We ran DFT-r2SCAN on ordered Ti₁.₅Zr₀.₅InC (space group P3̄m1) (on the lattice of Hf3ZrIn2C2) and found that its mean nearest-neighbour (NN) spacing is 2.459 Å and its average distance from the Ti site to its 3 nearest neighbors is 2.200 Å.

We ran DFT-r2SCAN on PtSi(110)/Si₀.₅Ge₀.₅(111) contact with Zr_Pt at the interface (1.25×10¹⁴ per cm²) (remark: another sort of site lies lower; the Fermi level reaches a band edge; an idealized interface; this method failed its lab check) and found that its n-type Schottky barrier height is 0.65 eV and its SBH for holes is -0.06 eV.

When KHF (space group C2/m) is calculated with PET-MAD-S 1.6 (machine-learned potential), the V/N is 17.8 Å³ per atom.

When Bi₂ZnMnO₆ (space group P4mm) is calculated with r²SCAN+U, the in-plane (ab) electron effective mass is 3.8 mₑ and the electron m* (∥ c) is 0.54 mₑ.